DFT results

Compound; Space group; System; Functional; Remark; Result
H8KN3; C2221; (010) slab, outermost layer 2 H, subsurface 2 N, from the bulk band edges; r2SCAN+rVV10; -; E_vac − E_CBM 0.4 eV
Fm-3m Ba2MgWO6(111) on I4122 CdAs2(110); -; -; r2SCAN+rVV10; -; "work of separation per unit area 1.25 J m-2; smallest cross-interface atomic separation 2.19 Å; interface dipole barrier -1.80 eV"
amorphous Hf12.6Si12.6Zr8.8O62N4; -; -; r2SCAN with HSE06's shift; a learned potential made the glass; "calculated optical band gap (Tauc) 4.695 eV; refractive index at a wavelength of 633 nm 1.936"
N2Sr; I4/mmm; -; DFT-r2SCAN; -; ΔHf -0.7 eV per atom
HI2Pr; R3m; -; r2SCAN+rVV10; -; ΔHf -1.4 eV per atom
Au6In2Sn; C2/m; -; DFT-r2SCAN; -; maximum ρλ over the transport axes 17.3 ×10⁻¹⁶ Ω m²
FeNaO3; R-3; -; r2SCAN+U; -; electron mass m* in the basal (ab) plane 2.9 mₑ
KPuSe4; P4/nbm; -; r2SCAN+rVV10; -; ΔHf -1.2 eV per atom
ordered Cd0.5Zn0.5S; Pmc21; S self-interstitial (S_{i}); DFT-HSE06; -; "(+2/+1) level relative to the valence band maximum 0.06 eV; (+2/+1) level's depth below the conduction band minimum 2.55 eV; (+1/0) level relative to the valence band maximum 0.49 eV; (+1/0) level's depth below the conduction band minimum 2.13 eV"
LaS4Tl2Y; P2/m; substitutional As impurity at the S site (As_{S}) (next to 2 La, 3 Tl and 1 Y), 1 in every 16 substituted; DFT (LDA); doubtful: the moment doesn't fit the electron count, so bands are partly filled on this k-mesh; "total spin magnetic moment of the cell 0.565 μB; maximum site-projected spin moment 0.223 μB"
Ba2BiGaO; P21/m; -; r2SCAN+rVV10; -; cell volume per atom 31 A^3/atom
BaPd2SbSn; P21/m; -; DFT-r2SCAN; -; "spectral position of the reflectivity minimum 460 nm; dip reflectance 24 %"